DFT results

According to PBEsol, hexagonal TiHfB4 (P6/mmm, No. 191) (1:1 superlattice) has an unscreened plasma energy averaged over polarisation directions of 4.043 eV, a ħω_p,ab of 4.244 eV, a bare c-axis plasma frequency ωp,c of 3.609 eV, a ρ0λ averaged over transport directions of 22.00 10⁻¹⁶ Ω m², a resistivity–mean free path product in the basal plane of 19.48 10⁻¹⁶ Ω m² and a ρλ figure of merit for c-axis transport of 29.68 10⁻¹⁶ Ω m².
According to PBEsol, orthorhombic AlZnLu (Imma, No. 74) (constrained to the LaZnAl lattice) has an unscreened plasma energy averaged over polarisation directions of 5.014 eV and a ρ0λ averaged over transport directions of 12.09 10⁻¹⁶ Ω m².